Q: What does GGA-PBEsol give for Pb₂NbSnO₆ (P4/mmm)?
A: The cell volume is 135.5 Å³, the number of atoms in the cell is 10 and the volume per atom is 13.55 Å³.

Task: estimate the MACE-MPA-0 (machine-learned potential) result for Sc₂ZrPd (P4/mmm).
Answer: cell volume 82.48 Å³ and number of formula units Z 1

Q: What does r²SCAN+rVV10 give for Y2ThSe4 (Cmmm)?
A: The cell volume is 378.7 Å³, the number of atoms in the cell is 14 and the volume per atom is 27.05 Å³.

Task: estimate the TM result for Zn₃PbTe₄ (P4̄3m).
Answer: cell volume 257.3 Å³, number of formula units Z 1 and volume per atom 32.16 Å³

Q: What does r²SCAN+rVV10 give for CeThO₄ (P6₃mc)?
A: The cell volume is 167.9 Å³ and the number of atoms in the cell is 12.

Task: estimate the SevenNet-l3i5 (machine-learned potential) result for SrPd₂In (Pmma) (remark: doubtful: it relaxed to a cell whose proportions differ from the given one's by over 8%).
Answer: cell volume 187.3 Å³ and number of formula units Z 2

Task: estimate the GGA-PBE result for CeCuSnH (P3̄m1).
Answer: cell volume (8 atoms) 143.4 Å³

Task: estimate the r²SCAN+rVV10 result for Hf2TiSe6 (P-3m1).
Answer: cell volume (Z = 1) 217.9 Å³

Q: What does GGA-PBEsol give for SrCaSi (P4₂/mmc)?
A: The cell volume (6 atoms) is 197.4 Å³.

Q: What does HSE give for TlCaF₃ (Pm3̄m) (remark: doubtful: two programs disagree under PBEsol)?
A: The cell volume is 90.56 Å³ and the number of formula units Z is 1.

Task: estimate the r²SCAN result for osmium monosilicide (OsSi) (Pm3̄m).
Answer: cell volume 25.30 Å³ and number of atoms in the cell 2

Task: estimate the r²SCAN+rVV10 result for Be(BH₄)F (Cmc2₁).
Answer: cell volume 259.6 Å³, number of formula units Z 4 and volume per atom 9.270 Å³